- RbBaBiF6 (P3): DFT-HSE06 unit cell volume (Z = 1) 158.6 Å³
- La2MnCo3P4 (P-4m2): DFT-HSE06 volume of the unit cell (10 atoms) 148.4 Å³, volume per atom 14.84 Å³